{"formula": "La4Al2O9", "sg": "P21/c", "case": "(11-1) surface, slab: large", "xc": "the study of adsorption in HSE06+D4 (starting from r2SCAN's structures)", "ΔE_ads(OH) at the HSE06-D4 level [eV]": -0.28}